* WPt6Sn (P4/mmm): SCAN+rVV10 volume of the conventional unit cell 122.8 Å³, number of formula units Z 1
* tetragonal W3Ta2HfC6 (P4/mmm, tetragonal): r2SCAN meta-GGA volume of the conventional unit cell 130.8 Å³, number of formula units Z 1
* rhombohedral Tl3AsS3 (R3m, rhombohedral): r2SCAN+rVV10 volume of the conventional unit cell (hexagonal axes) 554.6 Å³, number of formula units Z 3, volume per atom 26.41 Å³
* hexagonal VGaC2 (P63mc, hexagonal): PET-MAD-S 1.6 (machine-learned potential) volume of the conventional unit cell 95.77 Å³, number of formula units Z 2
* tetragonal InPd2Tb2 (P4/mbm, tetragonal): r2SCAN meta-GGA volume of the conventional unit cell (10 atoms) 220.0 Å³
* rhombohedral molybdenum(IV) sulfide: PBE+D3(BJ) volume of the conventional unit cell (hexagonal axes) 154.4 Å³, number of formula units Z 3, volume per atom 17.16 Å³
* trigonal Bi2SrO6 (P-31m, trigonal): PBEsol+D3(BJ) volume of the conventional unit cell 144.1 Å³, number of atoms in the cell 9
* Mo (Im-3m): r2SCAN meta-GGA volume of the conventional unit cell (2 atoms) 31.30 Å³
* triclinic Cd4ZnS4Se (P1, triclinic): GGA-PBEsol volume of the conventional unit cell 240.5 Å³, number of atoms in the cell 10, volume per atom 24.05 Å³
* trigonal Ti3SnC2Se2 (P3m1, trigonal): PET-OMat-S (machine-learned potential) volume of the conventional unit cell 127.0 Å³, number of atoms in the cell 8
* orthorhombic FeAcO3 (Imma, orthorhombic): r2SCAN+U volume of the conventional unit cell (Z = 4) 254.0 Å³, volume per atom 12.70 Å³
* rhombohedral Nb2VC2 (R-3m, rhombohedral): BEEF-vdW volume of the conventional unit cell (hexagonal axes, 15 atoms) 181.2 Å³
* monoclinic Ir3CeB (Cm, monoclinic): r2SCAN meta-GGA volume of the conventional unit cell (60 atoms) 921.6 Å³, volume per atom 15.36 Å³
* monoclinic PdY2Si (P21/m, monoclinic): r2SCAN meta-GGA volume of the conventional unit cell 181.6 Å³, number of atoms in the cell 8
* LiH3NBr (P21): MACE-MPA-0+D3(BJ) (machine-learned potential) volume of the conventional unit cell (12 atoms) 156.6 Å³
* Nb6MoW3 (Amm2): HISS volume of the conventional unit cell 336.3 Å³, number of formula units Z 2